DFT results

zinc silicon diarsenide (R3m) | r²SCAN | occupied As 4p band centre relative to EF: -3.61 eV
Ce5Ge3C (Pm) | r²SCAN | occupied Ge 4p band centre relative to EF: -1.62 eV | number of electrons in occupied 2p states per C atom: 3.0 | occupied C 2p band centre relative to EF: -1.81 eV
ordered K₁.₅Na₀.₅USe₃ (C2/m) | r2SCAN+rVV10 | occupied Se 4p band centre relative to EF: -2.63 eV
BaLaPdSe₃ (Cmcm) | r2SCAN+rVV10 | occupied Pd 4d band centre relative to EF: -2.24 eV | number of electrons in occupied 4p states per Se atom: 4.8 | occupied Se 4p band centre relative to EF: -2.41 eV
Ac₃GeSe₂ (Immm) | r2SCAN+rVV10 | occupied Ge 4p band centre relative to EF: -1.55 eV | number of electrons in occupied 4p states per Se atom: 4.5 | occupied Se 4p band centre relative to EF: -4.22 eV
La₄As₃ (I4̄3d) | r2SCAN+rVV10 | occupied As 4p band centre relative to EF: -2.73 eV
hafnium silicon telluride (P4/nmm) | r2SCAN+rVV10 | occupied Te 5p band centre relative to EF: -3.14 eV
EuFe₂P₂ (I4/mmm) | r²SCAN | occupied P 3p band centre relative to EF: -4.11 eV
La₂Co₃IrAs₄ (P4̄m2) | r²SCAN | occupied Ir 5d band centre relative to EF: -2.91 eV | number of electrons in occupied 4s states per As atom: 1.5 | occupied As 4s band centre relative to EF: -11.77 eV | number of electrons in occupied 4p states per As atom: 3.6 | occupied As 4p band centre relative to EF: -4.20 eV
La₃ScTe₄ (Cmmm) | r2SCAN+rVV10 | occupied Te 5s band centre relative to EF: -12.37 eV | number of electrons in occupied 5p states per Te atom: 4.4 | occupied Te 5p band centre relative to EF: -4.11 eV
Ti₂Nb₄C₃As₃ (C2/c) | r²SCAN | occupied As 4s band centre relative to EF: -11.71 eV | number of electrons in occupied 4p states per As atom: 3.6 | occupied As 4p band centre relative to EF: -3.80 eV
La₄SiAs₂Se (P2/m) | r2SCAN+rVV10 | occupied As 4s band centre relative to EF: -9.91 eV | number of electrons in occupied 4p states per As atom: 3.8 | occupied As 4p band centre relative to EF: -1.96 eV | number of electrons in occupied 4p states per Se atom: 4.6 | occupied Se 4p band centre relative to EF: -3.57 eV